| compound | symmetry | case | method | remark | result |
|---|---|---|---|---|---|
| Ta7Fe6 | R-3m | - | r2SCAN meta-GGA | - | vibrational free energy (50 K) 32 meV/atom; vibrational free energy (100 K) 29 meV/atom; vibrational free energy (200 K) 12 meV/atom; vibrational free energy (298 K) -17 meV/atom; vibrational free energy (600 K) -146 meV/atom; vibrational free energy (1000 K) -377 meV/atom |
| H1 S2 V1 | P21/m | - | r2SCAN+rVV10 | elastically unstable | elastic constant (C44) -0.8 GPa; elastic constant (C55) 0.8 GPa; elastic constant (C66) 44.0 GPa; elastic constant (C15) -2.0 GPa; elastic constant (C25) 1.6 GPa; elastic constant (C35) 0.8 GPa |
| Pb(001) on B2O3(01−11) (trigonal boria structure) | - | - | r2SCAN+rVV10 | - | spacing 3.06 Å |
| Cd2 Si1 Te4 | I-42m | in the unit cell of Mg2SiTe4 | r2SCAN meta-GGA | - | lowest optical phonon at the zone centre (negative if imaginary) 42.13 cm⁻¹; mean electronic relative permittivity 7.346; long-wavelength refractive index (mean over directions) 2.710; birefringence (extraordinary less ordinary index) -0.039 |
| Sr4SnN4 | P-1 | - | r2SCAN + SOC | - | r2SCAN gap with the coupling 1.07 eV |
| Ba1 O12 Ti6 | P-1 | - | r2SCAN+U | - | volume 12.2 Å³ per atom |
| Cs2GaVF6 | R-3m | - | r2SCAN+U shifted to the HSE06 gap | - | onset of direct absorption at 10 per μm 6.55 eV; direct absorption at 589 nm 0.00 per μm; efficiency of an ideal solar cell 0.5 μm thick by direct absorption 0.1 % |
| Co2Ru4Ni6Cu3 | C2/m | -1.5% uniaxial strain along [010] | HSE12 | - | net magnetic moment 0.88 μB per atom |
| C1 Ge4 Sn1 | I-4m2 | at a pressure of 1 GPa | DFT (PBEsol) | - | lowest optical phonon at the zone centre (negative if imaginary) 44.13 cm⁻¹ |
| Ba3ErRu2O9 | P63/mmc | - | r2SCAN meta-GGA | - | mean Bader charge (Ba) 1.61 e; mean Bader charge (Er) 2.15 e; mean Bader charge (Ru) 1.94 e; mean Bader charge (O) -1.21 e |
| Fe1 Ni8 S8 | Fm-3m | - | r2SCAN meta-GGA | - | mean Bader charge (Ni) 0.50 e; mean Bader charge (Fe) 1.04 e; mean Bader charge (S) -0.63 e |
| B1 P2 Rb3 | C2/c | - | HSE06 hybrid DFT | - | electronic permittivity 4.00; refractive index 2.00; birefringence 0.420; reflectance below the gap 0.111; electronic polarisability 22.8 Å³ per formula unit |
| C4H14CdCl4N2 | P21/c | (001) face, terminated by HCl over H, from the bulk band edges | r2SCAN+rVV10 | - | surface electron affinity 3.23 eV |
| SrAl4O7 | C2/c | - | r2SCAN meta-GGA | - | mean linear thermal expansion (200 K) 2.4 ppm/K; mean linear thermal expansion (300 K) 3.5 ppm/K; mean linear thermal expansion (400 K) 4.3 ppm/K; mean linear thermal expansion (500 K) 4.8 ppm/K; mean linear thermal expansion (700 K) 5.3 ppm/K; mean linear thermal expansion (1000 K) 5.6 ppm/K |
| Ag2 Al1 Ga3 | C2/m | - | r2SCAN meta-GGA | - | electrons per atom (filled shells, Ag 4d) 9.8; band centre from the Fermi level (filled shells, Ag 4d) -5.50 eV; electrons per atom (filled shells, Ga 4s) 1.2; band centre from the Fermi level (filled shells, Ga 4s) -6.17 eV; electrons per atom (filled shells, Ga 4p) 2.1; band centre from the Fermi level (filled shells, Ga 4p) -4.04 eV |
| Ge3 Ta2 Zr3 | P63/mcm | - | r2SCAN meta-GGA | - | plasma frequency 2.62 eV; rms Fermi velocity 3.00 ×10⁵ m/s; resistivity times mean free path 24.5 ×10⁻¹⁶ Ω m²; lowest plasma frequency 2.02 eV; highest plasma frequency 3.54 eV; resistivity times mean free path along best axis 16.4 ×10⁻¹⁶ Ω m² |